Simulation summary

Crystal, Space group, Method, Remark, Result
orthorhombic Cs2TlCuBr4 (cesium thallium copper bromide), Cmcm, r2SCAN+rVV10, -, unit-cell volume (32 atoms) 1467 Å³
monoclinic SrO2 (strontium oxide), C2/c, PET-OMat-S (machine-learned potential), -, unit-cell volume (12 atoms) 187.6 Å³
orthorhombic MgMnO3 (magnesium manganese oxide), Cmcm, SevenNet-0 (machine-learned potential), not the ground state, unit-cell volume 286.1 Å³; number of formula units Z 4
trigonal LiMnIrO6 (lithium manganese iridium oxide), P-31m, PET-OMat-S (machine-learned potential), -, unit cell volume 217.1 Å³; number of atoms in the cell 18; volume per atom 12.06 Å³
orthorhombic V2MoSe8 (vanadium molybdenum selenide), Cmm2, r2SCAN meta-GGA, -, conventional cell volume (Z = 2) 686.4 Å³; volume per atom 31.20 Å³
tetragonal MgInRhO4 (magnesium indium rhodium oxide), P4_122, r2SCAN meta-GGA, -, volume of the conventional unit cell 332.9 Å³; number of formula units Z 4; volume per atom 11.89 Å³
B1 AlP, -, GFN1-xTB (tight binding), -, unit cell volume (8 atoms) 138.7 Å³; volume per atom 17.34 Å³
tetragonal WCoAl5 intermetallic, P4/mmm, optB88-vdW, -, unit cell volume 107.3 Å³; number of atoms in the cell 7
tetragonal NbCo3In2 intermetallic, P4/mmm, r2SCAN meta-GGA, -, volume of the conventional unit cell 90.84 Å³; number of atoms in the cell 6
monoclinic (NF3)(BrF5), Cm, r2SCAN+D4, -, volume of the unit cell (Z = 2) 293.4 Å³
monoclinic PtNiCu2 intermetallic, Cm, SevenNet-0 (machine-learned potential), -, cell volume V 101.4 Å³; number of atoms in the cell 8; volume per atom 12.68 Å³
hexagonal Ca3InAsO3, P6_3/mmc, r2SCAN meta-GGA, -, cell volume (Z = 2) 360.9 Å³
In6AlAs6Sb, R3m, SevenNet-l3i5 (machine-learned potential), -, "unit cell volume (hexagonal axes, 42 atoms) 1247 Å³"
CuInP2S6, P31c, r2SCAN+rVV10, -, cell volume 420.0 Å³; number of atoms in the cell 20
Ta2Pb, I4/mmm, optB88-vdW, -, volume of the unit cell (Z = 2) 121.1 Å³; volume per atom 20.18 Å³
monoclinic In2HfGeTe6, P2_1/m, r2SCAN meta-GGA, -, cell volume (Z = 2) 649.6 Å³
Nb5V3Pd, Imm2, DFT (PBEsol), -, unit cell volume 282.2 Å³; number of atoms in the cell 18
monoclinic CdZn3S2Te2, Pm, DFT (PBEsol), -, unit-cell volume 198.3 Å³; number of formula units Z 1
rhombohedral HgMg4STe4, R3m, SOGGA, -, unit cell volume (hexagonal axes) 930.7 Å³; number of atoms in the cell 30
tetragonal Mg2Mn3Se3S2, I4/mmm, r2SCAN meta-GGA, -, unit cell volume 381.6 Å³; number of formula units Z 2; volume per atom 19.08 Å³
tetragonal Sc2BiO2 (scandium bismuth oxide), I4/mmm, r2SCAN-L, -, conventional cell volume 171.4 Å³; number of atoms in the cell 10
orthorhombic Ca2MnGaS5 (calcium manganese gallium sulfide), Cmc2_1, r2SCAN meta-GGA, -, volume of the conventional unit cell 752.4 Å³; number of formula units Z 4; volume per atom 20.90 Å³
hexagonal MnFe3GeTe2, P6_3/mmc, r2SCAN meta-GGA, -, cell volume (14 atoms) 256.8 Å³; volume per atom 18.34 Å³
orthorhombic In2GaAl2As5 (indium gallium aluminum arsenide), Imm2, PET-OMat-S (machine-learned potential), -, volume of the conventional unit cell (20 atoms) 516.6 Å³
BaGeO3, P212121, r2SCAN meta-GGA, -, unit cell volume (20 atoms) 341.5 Å³; volume per atom 17.07 Å³
monoclinic Li2SmHoTe4 (lithium samarium holmium telluride), P2/m, r2SCAN+rVV10, -, unit-cell volume 229.4 Å³; number of formula units Z 1; volume per atom 28.68 Å³
ScHOSe, P21/m, DFT (PBEsol), -, cell volume 111.8 Å³; number of formula units Z 2
monoclinic SnTaNbTe6 (tin tantalum niobium telluride), Cm, rVV10, -, unit-cell volume 543.9 Å³; number of formula units Z 2
cubic ordered Sr0.75Ca0.25O, Pm-3m, r2SCAN meta-GGA, -, conventional cell volume (8 atoms) 131.3 Å³
triclinic Lu5ScWO12 (lutetium scandium tungsten oxide), P1, DFT (PBEsol), -, unit cell volume (Z = 1) 235.6 Å³
tetragonal K2CrF6 (potassium chromium fluoride), I4/mmm, r2SCAN+rVV10, -, cell volume V (36 atoms) 519.1 Å³
rhombohedral CaZrP2 (calcium zirconium phosphide), R3m, r2SCAN meta-GGA, -, conventional cell volume (hexagonal axes) 260.1 Å³; number of formula units Z 3